Calculated properties

r²SCAN gives Cu₂P₇ in C2/m a phonon entropy at 50 K of 12.6 J/(mol K), a phonon entropy at 100 K of 52.2 J/(mol K), a phonon entropy at 200 K of 137.7 J/(mol K), a phonon entropy at 298 K of 207.9 J/(mol K), a phonon entropy at 600 K of 350.1 J/(mol K) and a phonon entropy at 1000 K of 461.7 J/(mol K). r²SCAN predicts that Ba₆IrPtAu₂ in R3 has a hull distance of 61 meV/atom, an atomisation energy per atom of 3.74 eV/atom, an electronic DOS g(EF) of 0.68 per eV per atom, a γ_bare of 16.1 mJ/(mol K²), a density of 6.56 g cm⁻³ and a SOC-corrected formation energy of -0.513 eV/atom. r²SCAN gives LaVO₄ in I4₁/a a constant-volume heat capacity at 50 K of 20.4 J/(mol K), a constant-volume heat capacity at 100 K of 53.4 J/(mol K), a constant-volume heat capacity at 200 K of 93.0 J/(mol K), a constant-volume heat capacity at 298 K of 113.4 J/(mol K), a constant-volume heat capacity at 600 K of 137.4 J/(mol K) and a constant-volume heat capacity at 1000 K of 144.6 J/(mol K). r²SCAN gives V2WSi2 in P4/mbm a hull distance of 97 meV/atom, an atomisation energy per atom of 5.73 eV/atom, an electronic DOS g(EF) of 0.69 per eV per atom, a γ_bare of 8.10 mJ/(mol K²), a density of 8.50 g cm⁻³ and a SOC-corrected formation energy of -0.397 eV/atom. r²SCAN predicts that Sr₂Ir₃AuGa₄ in P-4m2 has a hull distance of 70 meV/atom, an atomisation energy per atom of 4.58 eV/atom, an electronic DOS g(EF) of 0.44 per eV per atom, a γ_bare of 10.3 mJ/(mol K²), a density of 10.5 g cm⁻³ and a SOC-corrected formation energy of -0.592 eV/atom. r²SCAN gives GdScO3 in Pnma a phonon entropy at 50 K of 7.5 J/(mol K), a phonon entropy at 100 K of 26.0 J/(mol K), a phonon entropy at 200 K of 67.5 J/(mol K), a phonon entropy at 298 K of 103.5 J/(mol K), a phonon entropy at 600 K of 180.5 J/(mol K) and a phonon entropy at 1000 K of 241.5 J/(mol K). GGA-PBEsol gives BaAs in P-6m2 a min. optical phonon freq. at Γ (imag. as negative) of 83.18 cm^-1, a direction-averaged CLTE at 300 K of 11.60 ppm/K, a linear thermal expansivity normal to the c-axis at 300 K of 10.41 ppm/K, a CTE ∥ c at 300 K of 13.97 ppm/K, a mode-averaged Grüneisen parameter at T = 300 K of 0.966 and a Cp(300 K) of 49.24 J/(mol K). r2SCAN+rVV10 gives a-Ge₂₈Si₂₀Te₃₀Se₂₂ (at.%) (remark: a learned potential made the glass) a vibrational entropy at 300 K of 4.69 k_B per atom and a zero-point energy (ZPE) of 30.8 meV/atom. r²SCAN predicts that CoNi8 in I4/mmm has a hull distance of 95 meV/atom, an atomisation energy per atom of 4.57 eV/atom, an electronic DOS g(EF) of 1.01 per eV per atom, a γ_bare of 21.42 mJ/(mol K²) and a density of 9.13 g cm⁻³. r²SCAN gives SrAl₂H₂ in P-3m1 a constant-volume heat capacity at 50 K of 20.0 J/(mol K), a constant-volume heat capacity at 100 K of 43.5 J/(mol K), a constant-volume heat capacity at 200 K of 68.5 J/(mol K), a constant-volume heat capacity at 298 K of 84.0 J/(mol K), a constant-volume heat capacity at 600 K of 106.5 J/(mol K) and a constant-volume heat capacity at 1000 K of 116.5 J/(mol K). r²SCAN predicts that MgMnPt2 in P4/mmm has a hull distance of 16 meV/atom, an atomisation energy per atom of 4.90 eV/atom, an electronic DOS g(EF) of 0.20 per eV per atom, a γ_bare of 1.88 mJ/(mol K²), a density of 12.89 g cm⁻³ and a SOC-corrected formation energy of -0.788 eV/atom. r²SCAN predicts that La₂CoZnC in P4/mmm has a hull distance of 19 meV/atom, an atomisation energy per atom of 4.58 eV/atom, an electronic DOS g(EF) of 0.62 per eV per atom, a γ_bare of 7.25 mJ/(mol K²) and a density of 6.49 g cm⁻³. r²SCAN gives Ca2CoIr3Ge4 in P-4m2 a hull distance of 68 meV/atom, an atomisation energy per atom of 5.16 eV/atom, an electronic DOS g(EF) of 0.43 per eV per atom, a γ_bare of 10.1 mJ/(mol K²), a density of 9.50 g cm⁻³ and a SOC-corrected formation energy of -0.574 eV/atom. r²SCAN predicts that Co₇₀Fe₁₂B₁₈ amorphous alloy (at.%) (remark: a learned potential made the glass) has a vibrational entropy at 300 K of 3.12 k_B per atom and a zero-point energy (ZPE) of 46.7 meV/atom. r²SCAN gives SrLa2In9 in P4/mmm a hull distance of 44 meV/atom, an atomisation energy per atom of 3.12 eV/atom, an electronic DOS g(EF) of 0.55 per eV per atom, a γ_bare of 15.5 mJ/(mol K²) and a density of 7.08 g cm⁻³. r2SCAN+rVV10 predicts that ZnIn₆Sb₂ in P-62m has a hull distance of 124 meV/atom, an atomisation energy per atom of 2.54 eV/atom, an electronic DOS g(EF) of 0.47 per eV per atom, a γ_bare of 10.08 mJ/(mol K²), a density of 7.07 g cm⁻³ and a SOC-corrected formation energy of 0.034 eV/atom.